crystal; symmetry; case; method; work function [eV]
Rh4Sc3Zn; #166; (11-20) surface, Rh4Sc3Zn-terminated, with Rh4Sc3Zn beneath; r2SCAN; 4.10
CaSn2; -; film with its surfaces parallel to the (10-10) planes, thickness of about 12 Å, with substitution of the outermost Sn by Ga; PBEsol; 4.03
InNd2Ni2; #127; (110) surface, terminated by half a layer of Nd, with Ni beneath; r2SCAN; 3.33
RuTcY; #63; (112) surface; r2SCAN; 3.29
Mg2N2Zn; #139; (100) surface, film thickness 9.4 Å; PBEsol; 3.64
CeCoGa; #12; (31-1) surface, non-spin-polarized; r2SCAN; 3.28
Nb3Pd; #223; (210) surface; r2SCAN; 4.04
BFe2Mn; #62; (111) surface; PBEsol; 4.23
SrNiC2; Amm2; (100) surface, ending in half a plane of Sr over NiC2; r2SCAN; 2.16
LaMg2Pt; #63; (010) surface, film thickness 10.3 Å; HSE06; 2.67
Sc5Ga3; P63/mcm; (11-22) surface, ending in Ga over 2 Sc; r2SCAN; 3.36
BCoFe; #69; (103) surface; r2SCAN; 4.73
Nb2Mo3Se10; Cm; sheet, 2 layers; BEEF-vdW; 5.60
B2Fe4PW; #140; (102) surface; r2SCAN; 4.50
Al4LaMg8; #139; (310) surface; r2SCAN; 3.78
Au2Ta; #191; (11-22) surface; r2SCAN; 4.80